Calculated properties

When rock-salt barium monoselenide is calculated with PBE+D3, the Γ-point TO mode frequency is 108 cm^-1. Measurements on it find a zone-centre TO phonon of 100 cm⁻¹.
We ran revPBE on matlockite-type bismuth(III) oxyiodide (remark: it relaxed far from the starting structure; the highest polar mode's) and found that its Γ-point TO mode frequency is 440 cm^-1.